1. tetragonal Hf-Ta-Mn compound HfTa2Mn3 in P4/mmm: PBEsol+DMFT coefficient of the T-linear term in the electronic heat capacity 20.352 mJ/(mol K²)
2. orthorhombic Ba-Pd-Ag compound Ba7Pd2Ag2 in Imm2: DFT-r2SCAN E above hull 65 meV per atom, cohesion energy 2.85 eV per atom, electronic density of states at the Fermi level N(EF) 0.75 per eV per atom, unrenormalised electronic heat capacity coefficient 19.5 mJ/(mol K²), density 5.25 g/cc